RuMg2La in Cmcm by r²SCAN → stiffness matrix element C44 25.2 GPa, stiffness matrix element C55 34.3 GPa, stiffness matrix element C66 20.1 GPa
Bi16Te3 in R-3m by r2SCAN+rVV10 → stiffness matrix element C11 76.6 GPa, stiffness matrix element C12 26.0 GPa, stiffness matrix element C13 25.4 GPa, stiffness matrix element C33 37.3 GPa, stiffness matrix element C44 22.2 GPa, stiffness matrix element C14 12.8 GPa
TiNiY2O6 in P2_1/c by r2SCAN+U → stiffness matrix element C46 1.9 GPa
RuFeLaSi2 in I-4m2 by r²SCAN → stiffness matrix element C11 207 GPa, stiffness matrix element C12 67.8 GPa, stiffness matrix element C13 95.5 GPa, stiffness matrix element C33 136 GPa, stiffness matrix element C44 85.5 GPa, stiffness matrix element C66 78.3 GPa
SnNbSc in P4/nmm by r²SCAN (remark: elastically unstable) → stiffness matrix element C11 104 GPa, stiffness matrix element C12 130 GPa, stiffness matrix element C13 70.9 GPa, stiffness matrix element C33 187 GPa, stiffness matrix element C44 41.6 GPa, stiffness matrix element C66 98.7 GPa
V3OF11 in Pc by r2SCAN+U+rVV10 → stiffness matrix element C11 36.0 GPa, stiffness matrix element C12 11.9 GPa, stiffness matrix element C13 12.7 GPa, stiffness matrix element C22 42.8 GPa, stiffness matrix element C23 27.7 GPa, stiffness matrix element C33 81.7 GPa
ZnNb4C2S in P-6m2 by r²SCAN → stiffness matrix element C11 329 GPa, stiffness matrix element C12 85.4 GPa, stiffness matrix element C13 133 GPa, stiffness matrix element C33 243 GPa, stiffness matrix element C44 117 GPa
Zn8VHf3 in R3m by r²SCAN → stiffness matrix element C11 222 GPa, stiffness matrix element C12 74.6 GPa, stiffness matrix element C13 71.0 GPa, stiffness matrix element C33 226 GPa, stiffness matrix element C44 75.7 GPa, stiffness matrix element C14 -2.2 GPa
vanadium(III) phosphate (VPO4) in Pnma by r2SCAN+U → stiffness matrix element C44 89.7 GPa, stiffness matrix element C55 61.6 GPa, stiffness matrix element C66 70.4 GPa
InAg2AsSe4 in P1 by r2SCAN+rVV10 → stiffness matrix element C11 48.1 GPa, stiffness matrix element C12 28.6 GPa, stiffness matrix element C13 28.3 GPa, stiffness matrix element C22 71.7 GPa, stiffness matrix element C23 37.4 GPa, stiffness matrix element C33 77.5 GPa
SnIn2CoO6 in R3 by r2SCAN+U and HSE06 → stiffness matrix element C11 297 GPa, stiffness matrix element C12 157 GPa, stiffness matrix element C13 111 GPa, stiffness matrix element C33 225 GPa, stiffness matrix element C44 62.0 GPa, stiffness matrix element C14 11.3 GPa
potassium yttrium pyrophosphate (KYP2O7) in P2_1/c by r²SCAN → stiffness matrix element C11 46.1 GPa, stiffness matrix element C12 21.8 GPa, stiffness matrix element C13 15.6 GPa, stiffness matrix element C22 88.9 GPa, stiffness matrix element C23 11.2 GPa, stiffness matrix element C33 91.7 GPa
GaAg2BO4 in I-4 by r²SCAN → stiffness matrix element C11 218 GPa, stiffness matrix element C12 126 GPa, stiffness matrix element C13 134 GPa, stiffness matrix element C33 164 GPa, stiffness matrix element C44 34.7 GPa, stiffness matrix element C66 36.2 GPa
Sr2ZnO3 in Pnma by r²SCAN → stiffness matrix element C11 162 GPa, stiffness matrix element C12 69.4 GPa, stiffness matrix element C13 69.1 GPa, stiffness matrix element C22 180 GPa, stiffness matrix element C23 54.3 GPa, stiffness matrix element C33 144 GPa
C10H14N3NaO5S in P-1 by r2SCAN+rVV10 → stiffness matrix element C44 13.2 GPa, stiffness matrix element C55 20.8 GPa, stiffness matrix element C66 11.6 GPa, stiffness matrix element C14 -5.0 GPa, stiffness matrix element C15 -8.5 GPa, stiffness matrix element C16 -4.6 GPa
Al2ZnCu8 in P-1 by r²SCAN → stiffness matrix element C11 249 GPa, stiffness matrix element C12 107 GPa, stiffness matrix element C13 86.7 GPa, stiffness matrix element C22 224 GPa, stiffness matrix element C23 116 GPa, stiffness matrix element C33 240 GPa